Simulation summary

Formula & Symmetry & Theory & Result \\
\hline
ScTlGeI6 & P312 & LDA & cell volume (9 atoms) 335.1 Å³ \\
4Ha-NbSe$_2$ & - & r²SCAN+rVV10 & unit cell volume 268.9 Å³; number of formula units Z 4 \\
rhombohedral PdSnTe$_2$ & R$\bar{3}$m & PBEsol & cell volume V (hexagonal axes) 297.1 Å³; number of formula units Z 3 \\
trigonal Mg$_4$S$_3$Te & P3m1 & PBEsol+D3 & unit-cell volume (8 atoms) 198.3 Å³; volume per atom 24.79 Å³ \\
orthorhombic Rb$_2$PtBrCl$_2$I & Amm2 & HSE06 & unit cell volume (14 atoms) 522.4 Å³ \\
orthorhombic HgCdSeTe & Amm2 & PBEsol & volume of the unit cell 211.8 Å³; number of formula units Z 2 \\
tetragonal ZrTi$_2$Si$_3$ & I4/mmm & PBEsol & volume of the conventional unit cell (Z = 4) 401.4 Å³ \\
tetragonal YBiPuO$_2$ & I4mm & r2SCAN & cell volume (10 atoms) 204.8 Å³ \\
cubic Mg$_6$Bi$_2$N & Fm$\bar{3}$m & r²SCAN-L & unit cell volume 724.4 Å³; number of atoms in the cell 36 \\
rhombohedral Co$_2$(SO$_4$)$_3$ & R$\bar{3}$c & r²SCAN+U & cell volume V (hexagonal axes) 1311 Å³; number of atoms in the cell 102 \\
Rh7Pt2 & P-31m & r2SCAN & conventional cell volume 126.6 Å³; number of atoms in the cell 9 \\
TeO3 & R-3c & SG4 & unit cell volume (hexagonal axes) 280.7 Å³; number of formula units Z 6 \\